Within DFT-r2SCAN, the (101̄0) face of MnNiP (P6̄2m) (Mn-terminated, with P beneath) is found to have a work function of 4.22 eV.